Simulation summary

La2CuSi3 (space group Fmmm) | r2SCAN | average Bader volume of La: 22.7 Å^3 | average Bader volume of Cu: 17.8 Å^3 | average Bader volume of Si: 21.8 Å^3
Mg3TiPd4 (space group P4/mmm) | r2SCAN | average Bader volume of Mg: 5.6 Å^3 | average Bader volume of Ti: 9.7 Å^3 | average Bader volume of Pd: 25.0 Å^3